BaNb8O14 (Pbam) was studied in r2SCAN, where its Ba root mean square displacement (1D RMSD) at 298 K equals 0.078 Å, its Nb root mean square displacement (1D RMSD) at 298 K equals 0.053 Å and its O root mean square displacement (1D RMSD) at 298 K equals 0.071 Å.
Within r2SCAN, orthorhombic zinc orthostannate (Cmmm, orthorhombic) is found to have a Zn root mean square displacement (1D RMSD) at 298 K of 0.086 Å, a Sn root mean square displacement (1D RMSD) at 298 K of 0.063 Å and an O root mean square displacement (1D RMSD) at 298 K of 0.084 Å.
Within r2SCAN+U, V3O5F (Pmn21) is found to have a V root mean square displacement (1D RMSD) at 298 K of 0.063 Å, an O root mean square displacement (1D RMSD) at 298 K of 0.075 Å and a F root mean square displacement (1D RMSD) at 298 K of 0.083 Å.
Within r2SCAN+rVV10, trigonal Rb6O2Se (P31m, trigonal) is found to have a Rb root mean square displacement (1D RMSD) at 298 K of 0.173 Å, an O root mean square displacement (1D RMSD) at 298 K of 0.175 Å and a Se root mean square displacement (1D RMSD) at 298 K of 0.157 Å.
BaYCuTe3 (Cmcm) was studied in r2SCAN+rVV10, where its Ba root mean square displacement (1D RMSD) at 298 K equals 0.121 Å, its Y root mean square displacement (1D RMSD) at 298 K equals 0.104 Å, its Cu root mean square displacement (1D RMSD) at 298 K equals 0.140 Å and its Te root mean square displacement (1D RMSD) at 298 K equals 0.103 Å.
Within r2SCAN, monoclinic Ir2O2F3 (C2/c, monoclinic) is found to have an Ir root mean square displacement (1D RMSD) at 298 K of 0.056 Å, an O root mean square displacement (1D RMSD) at 298 K of 0.078 Å and a F root mean square displacement (1D RMSD) at 298 K of 0.088 Å.
La2CoInO6 (P21/c) was studied in r2SCAN+U, where its La root mean square displacement (1D RMSD) at 298 K equals 0.072 Å, its Co root mean square displacement (1D RMSD) at 298 K equals 0.054 Å, its In root mean square displacement (1D RMSD) at 298 K equals 0.060 Å and its O root mean square displacement (1D RMSD) at 298 K equals 0.083 Å.
Within r2SCAN, delta-bismuth triborate is found to have a Bi root mean square displacement (1D RMSD) at 298 K of 0.074 Å, a B root mean square displacement (1D RMSD) at 298 K of 0.060 Å and an O root mean square displacement (1D RMSD) at 298 K of 0.066 Å.
inverse spinel nickel indium sulfide (Imma, orthorhombic) was studied in r2SCAN, where its Ni root mean square displacement (1D RMSD) at 298 K equals 0.095 Å, its In root mean square displacement (1D RMSD) at 298 K equals 0.096 Å and its S root mean square displacement (1D RMSD) at 298 K equals 0.091 Å.
orthorhombic TiPN3 (Amm2, orthorhombic) was studied in r2SCAN, where its Ti root mean square displacement (1D RMSD) at 298 K equals 0.067 Å, its P root mean square displacement (1D RMSD) at 298 K equals 0.060 Å and its N root mean square displacement (1D RMSD) at 298 K equals 0.085 Å.
Within r2SCAN+U, rhombohedral SrNi2V2O8 (strontium nickel vanadium oxide) (R-3, rhombohedral) is found to have a Sr root mean square displacement (1D RMSD) at 298 K of 0.131 Å, a Ni root mean square displacement (1D RMSD) at 298 K of 0.075 Å, a V root mean square displacement (1D RMSD) at 298 K of 0.070 Å and an O root mean square displacement (1D RMSD) at 298 K of 0.096 Å.
Within r2SCAN, orthorhombic Sr6Co(CN2)2N3 (P2_12_12, orthorhombic) is found to have a Sr root mean square displacement (1D RMSD) at 298 K of 0.093 Å, a Co root mean square displacement (1D RMSD) at 298 K of 0.084 Å, a C root mean square displacement (1D RMSD) at 298 K of 0.102 Å and a N root mean square displacement (1D RMSD) at 298 K of 0.113 Å.
orthorhombic Ba2ZnHfS5 (barium zinc hafnium sulfide) (Cmc2_1, orthorhombic) was studied in r2SCAN+rVV10, where its Ba root mean square displacement (1D RMSD) at 298 K equals 0.103 Å, its Zn root mean square displacement (1D RMSD) at 298 K equals 0.121 Å, its Hf root mean square displacement (1D RMSD) at 298 K equals 0.093 Å and its S root mean square displacement (1D RMSD) at 298 K equals 0.096 Å.
Within r2SCAN+U, orthorhombic SrV2O(PO4)2 (Pnma, orthorhombic) is found to have a Sr root mean square displacement (1D RMSD) at 298 K of 0.098 Å, a V root mean square displacement (1D RMSD) at 298 K of 0.069 Å, a P root mean square displacement (1D RMSD) at 298 K of 0.076 Å and an O root mean square displacement (1D RMSD) at 298 K of 0.103 Å.
Within r2SCAN, monoclinic Mg2Rh3O8 (magnesium rhodium oxide) (C2/m, monoclinic) is found to have a Mg root mean square displacement (1D RMSD) at 298 K of 0.082 Å, a Rh root mean square displacement (1D RMSD) at 298 K of 0.064 Å and an O root mean square displacement (1D RMSD) at 298 K of 0.080 Å.
Within r2SCAN, tetragonal palladium sulfate (P4_2/m, tetragonal) is found to have a Pd root mean square displacement (1D RMSD) at 298 K of 0.091 Å, a S root mean square displacement (1D RMSD) at 298 K of 0.090 Å and an O root mean square displacement (1D RMSD) at 298 K of 0.110 Å.